We ran DFT (r2SCAN) on Tl3Y(PO4)2 (P-3m1) and found that its volume is 16.2 A^3/atom.
When Al2InAg3Se6 (No. 82) is calculated with DFT-PBEsol, the m_h* (harmonic average over directions) is 0.250 m0.